Simulation summary

When antimony(III) telluride (R-3m) is calculated with PBE+D3(BJ), the volume of the conventional unit cell (hexagonal axes, 15 atoms) is 471.7 Å³ and the volume per atom is 31.45 Å³.

We ran GGA-PBEsol on W (Im-3m) and found that its unit cell volume (2 atoms) is 31.36 Å³.

When Ge2ClF3 (P213) is calculated with r²SCAN, the unit cell volume (24 atoms) is 430.6 Å³.

When Fe2HfSr3O9 (P4/mmm) is calculated with GGA-PBEsol, the cell volume V is 179.1 Å³ and the number of formula units Z is 1.

When Sn4CdS2Te3 (I4/mmm) is calculated with GGA-PBEsol, the volume of the conventional unit cell is 550.5 Å³ and the number of formula units Z is 2.

We ran GGA-PBE on Pb3S2Se (P-3m1) and found that its unit cell volume is 171.2 Å³ and its number of formula units Z is 1.

When SnTa4C2As (P-6m2) is calculated with LDA, the volume of the unit cell is 116.0 Å³ and the number of formula units Z is 1.

When ordered Hg0.5Zn0.5S0.25Te0.75 (Pm) is calculated with PET-OMat-S (machine-learned potential), the cell volume is 245.1 Å³ and the number of atoms in the cell is 8.

We ran r²SCAN on Ni6SnTe2 (I4mm) and found that its conventional cell volume (Z = 2) is 272.0 Å³ and its volume per atom is 15.11 Å³.

When CuPt4Ir3 (P4/mmm) is calculated with HSE, the volume of the unit cell is 114.6 Å³ and the number of atoms in the cell is 8.

We ran r2SCAN+rVV10 on PdC10N2H10Cl6 (P-1) and found that its volume of the conventional unit cell is 387.4 Å³, its number of atoms in the cell is 29 and its volume per atom is 13.36 Å³.

When ordered Hf0.25Zr0.75P (P3m1) is calculated with GGA-PBEsol, the unit cell volume is 143.7 Å³ and the number of atoms in the cell is 8.